Computed values

compound; symmetry; method; remark; result
AlB2-type ZrB2; P6/mmm; PET-OMAD-S (machine-learned potential); -; "conventional cell volume 30.23 Å³; number of formula units Z 1; volume per atom 10.08 Å³"
calcium phosphide (Ca2P); R-3m, #166; PBE+D3(BJ); -; "unit-cell volume (hexagonal axes) 295.1 Å³; number of formula units Z 3"
strontium aluminum phosphide (SrAl2P2); R-3m, #166; DFT-PBE; -; "cell volume V (hexagonal axes) 345.8 Å³; number of atoms in the cell 15"
FeTe3O7Br; P2_1/c, #14; r2SCAN+U; -; unit cell volume (48 atoms) 856.8 Å³
SrSnO3; R-3; LAK; -; unit-cell volume (hexagonal axes, 30 atoms) 450.0 Å³
InAlSb2; P-4m2; DFT-HSE06; -; "unit cell volume 128.1 Å³; number of atoms in the cell 4"
C12H18Mn3N4O18; P-1; r2SCAN+U+rVV10; -; "unit-cell volume 503.2 Å³; number of atoms in the cell 55"
magnesium niobate (MgNb2O6); P4_2/mnm, #136; MACE-MPA-0 (machine-learned potential); -; "cell volume V 214.3 Å³; number of formula units Z 2"
intermetallic YMgPtAg; F-43m, #216; DFT-r2SCAN; -; "unit cell volume (16 atoms) 315.5 Å³; volume per atom 19.72 Å³"
SrNiCuGe2; I-4m2; DFT-r2SCAN; -; volume of the conventional unit cell (Z = 2) 180.3 Å³
Ca3BAsO3; P63/mmc; BLYP; -; volume of the conventional unit cell (Z = 2) 285.0 Å³
W6Al2GaC3; Cm; DFT-PBEsol; -; "cell volume V (24 atoms) 309.9 Å³; volume per atom 12.91 Å³"
magnesium lanthanum yttrium oxide (MgLaYO4); I4mm, #107; SevenNet-0 (machine-learned potential); -; conventional cell volume (Z = 2) 183.9 Å³
Al4PAsSb2; P3m1, #156; rev-vdW-DF2; -; "cell volume V (8 atoms) 207.9 Å³; volume per atom 25.99 Å³"
intermetallic Ba2Sr8Zn; C2/m, #12; DFT-r2SCAN; -; "volume of the conventional unit cell (Z = 2) 1179 Å³; volume per atom 53.60 Å³"
magnesium zinc oxide (MgZnO2); P4/mmm, #123; DFT-PBEsol; -; "conventional cell volume 38.25 Å³; number of formula units Z 1"
intermetallic Fe3Co; Cmme, #67; DFT-r2SCAN; -; unit-cell volume (16 atoms) 184.8 Å³
intermetallic Mg5CdPt4Au2; I4/mmm, #139; DFT-r2SCAN; -; "unit cell volume 393.5 Å³; number of atoms in the cell 24; volume per atom 16.40 Å³"
calcium lead tin selenide (CaPbSn2Se6); P4/mmm, #123; DFT-PBEsol; -; "conventional cell volume 284.1 Å³; number of formula units Z 1; volume per atom 28.41 Å³"
K2SiN2; I4/mmm, #139; PET-OMat-S (machine-learned potential); doubtful: the cell isn't fully relaxed; volume of the conventional unit cell (Z = 2) 224.7 Å³
orthorhombic PdTi martensite; -; PET-MAD-S 1.6 (machine-learned potential); -; cell volume (Z = 2) 61.78 Å³
SrLaRh2O6; Pmn21; DFT-r2SCAN; -; unit-cell volume (20 atoms) 246.4 Å³
ThRhSb; P63mc; DFT-r2SCAN; -; "volume of the unit cell 142.7 Å³; number of atoms in the cell 6; volume per atom 23.79 Å³"
iron (Fe); Fm-3m, #225; DFT-PBEsol; doubtful; cell volume V (4 atoms) 39.46 Å³
cesium lithium vanadium sulfide (Cs3LiVS5); P-1, #2; DFT-r2SCAN; -; "unit cell volume 672.2 Å³; number of atoms in the cell 20; volume per atom 33.61 Å³"
W2Nb4Si3Ge; Amm2, #38; vdW-DF3-opt1; -; "volume of the unit cell 308.1 Å³; number of formula units Z 2"
intermetallic TiVAl; C2/m, #12; DFT-r2SCAN; -; "conventional cell volume 188.3 Å³; number of atoms in the cell 12"
zinc iridium sulfide (ZnIr2S4); Fd-3m, #227; DFT-r2SCAN; -; "volume of the unit cell 999.0 Å³; number of atoms in the cell 56"
LuYSe2F2; R-3m, #166; DFT-PBE; -; "cell volume V (hexagonal axes) 377.5 Å³; number of atoms in the cell 18"
niobium molybdenum aluminum carbide (Nb3MoAl2C2); P3m1, #156; DFT-PBEsol; -; "unit cell volume (8 atoms) 112.0 Å³; volume per atom 14.00 Å³"
ScYCaTe2Se2; P2/m, #10; PET-OMat-S+D3(BJ) (machine-learned potential); -; "volume of the conventional unit cell 199.8 Å³; number of atoms in the cell 7"
tantalum sulfide (Ta2S5); C2/c, #15; DFT-PBEsol; -; "volume of the conventional unit cell (Z = 4) 572.5 Å³; volume per atom 20.45 Å³"